{"compound": "Ag4SrBa3Se6", "space_group": "Cm, no. 8", "method": "r2SCAN+D3(BJ)-ATM", "remark": "doubtful: it includes the strain energy of another functional's geometry", "energy of mixing from Ba2Ag2Se3 and Sr2Ag2Se3 in the C2/m structure [meV/atom]": -7.787}